r2SCAN+U predicts that Magnéli phase V5O9 has a volume of the unit cell of 283.6 Å³, a number of formula units Z of 2 and a volume per atom of 10.13 Å³.
DFT-LDA gives WSSe in Cm a volume of the unit cell of 333.9 Å³ and a number of atoms in the cell of 18.
r2SCAN+rVV10 gives molybdenum vanadium tungsten selenide (MoVW2Se8) in P2 a volume of the unit cell (12 atoms) of 256.6 Å³.
r2SCAN+U predicts that MnPuF6·3H2O in Cc has a volume of the unit cell (68 atoms) of 678.0 Å³.
r2SCAN meta-GGA predicts that the V-Pt compound V2Pt3 in Cmcm has a volume of the unit cell (Z = 4) of 286.1 Å³ and a volume per atom of 14.30 Å³.
SevenNet-l3i5+D3(BJ) (machine-learned potential) gives In4GeO8 in C2/m a volume of the unit cell of 355.2 Å³ and a number of formula units Z of 2.
DFT (PBEsol) gives lithium metasilicate (Li2SiO3) in Cmc2_1 a volume of the unit cell of 235.9 Å³ and a number of formula units Z of 4.
r2SCAN meta-GGA predicts that sodium palladium thallium fluoride (NaPdTl2F6) in I4/mmm has a volume of the unit cell (Z = 2) of 311.1 Å³ and a volume per atom of 15.56 Å³.
PBEsol+D3(BJ) predicts that magnesium zinc selenide (MgZnSe2) in P-4m2 has a volume of the unit cell of 94.61 Å³ and a number of atoms in the cell of 4.
r2SCAN meta-GGA predicts that W3TaCN3 in P3m1 has a volume of the unit cell of 82.86 Å³, a number of atoms in the cell of 8 and a volume per atom of 10.36 Å³.
r2SCAN meta-GGA gives protactinium titanium oxide (PaTi2O6) in P-31m a volume of the unit cell of 108.2 Å³ and a number of formula units Z of 1.
r2SCAN meta-GGA gives MgCu3Ga2 in P63/mmc a volume of the unit cell of 169.6 Å³ and a number of atoms in the cell of 12.
PET-MAD-S 1.6+D3(BJ) (machine-learned potential) gives AuRb2Cs2I2Br in Cmmm a volume of the unit cell (16 atoms) of 776.4 Å³ and a volume per atom of 48.53 Å³.
r2SCAN+rVV10 gives cesium indium bismuth antimonide (CsInBiSb) in C2/m a volume of the unit cell of 626.9 Å³ and a number of atoms in the cell of 16.
DFT (PBEsol) gives titanium chromium oxide (TiCr2O6) in P-31m a volume of the unit cell (9 atoms) of 85.40 Å³ and a volume per atom of 9.489 Å³.
r2SCAN meta-GGA predicts that CuAu4Zn5 in P4/mmm has a volume of the unit cell of 150.0 Å³ and a number of atoms in the cell of 10.
DFT (PBEsol) gives the Ta-Cr compound Ta4Cr3 in I4/mmm a volume of the unit cell of 207.7 Å³ and a number of formula units Z of 2.
r2SCAN meta-GGA predicts that the Ti-Ir compound TiIr3 in R-3m has a volume of the unit cell (hexagonal axes) of 174.1 Å³ and a number of atoms in the cell of 12.
AM05 gives tantalum monoboride (TaB) in Fm-3m a volume of the unit cell (Z = 4) of 94.50 Å³ and a volume per atom of 11.81 Å³.
TM predicts that 3R-calcium digermanide has a volume of the unit cell (hexagonal axes) of 208.9 Å³ and a number of atoms in the cell of 9.
DFT (PBEsol) gives the Ba-Ag-Sn compound BaAgSn in P4/nmm a volume of the unit cell of 181.4 Å³, a number of atoms in the cell of 6 and a volume per atom of 30.23 Å³.
SevenNet-l3i5+D3(BJ) (machine-learned potential) gives Al2SeS in R3m a volume of the unit cell (hexagonal axes, 12 atoms) of 276.1 Å³.
r2SCAN meta-GGA gives MgZrN2 in R-3m a volume of the unit cell (hexagonal axes) of 137.6 Å³ and a number of formula units Z of 3.
HSE06 hybrid DFT predicts that AgSnSiP3 in P1 has a volume of the unit cell of 131.4 Å³, a number of atoms in the cell of 6 and a volume per atom of 21.91 Å³.